r²SCAN+U+rVV10 predicts that MnTlLiCl$_{4}$ in P2$_{1}$/m, no. 11 has a cell volume (Z = 2) of 331.8 Å³.
PET-OMat-S (machine-learned potential) gives HgZn$_{2}$Te$_{3}$ in P1, no. 1 a cell volume of 343.8 Å³ and a number of atoms in the cell of 12.
PBE+D3 predicts that Al$_{4}$PAsSb$_{2}$ in Pm, no. 6 has a cell volume (8 atoms) of 204.7 Å³ and a volume per atom of 25.58 Å³.
DFT (r2SCAN) gives NpIn$_{2}$ScO$_{8}$ in Cmmm, no. 65 a cell volume (Z = 2) of 315.6 Å³ and a volume per atom of 13.15 Å³.